Q: What does band alignment in G0W0 (on r2SCAN's bands) give for the (10-10) surface of ScAlCO [P63mc]?
A: The E_vac − E_VBM (G0W0, lowest-energy surface) is 4.87 eV and the electron affinity χ of the lowest-energy surface from G_0W_0 is 2.29 eV.

Q: What does band alignment in G0W0 (on r2SCAN's bands) give for a (110) slab of orthorhombic Bi₃TaO₇ [C222₁, orthorhombic] (remark: about 0.5 eV more on a face of like energy)?
A: The E_vac − E_VBM (G0W0, lowest-energy surface) is 5.85 eV and the surface EA (G0W0) is 2.31 eV.